formula & symmetry & theory & result \\
\hline
NbIn$_{7}$S$_{2}$ & P-6m2, hexagonal & r2SCAN & magnetic moment 0.00 μB per atom \\
CdVO3 & Pnma & r2SCAN & mass density 5.23 g cm⁻³; energy above the convex hull of competing phases -2 meV per atom; energy of cohesion 4.98 eV atom⁻¹ \\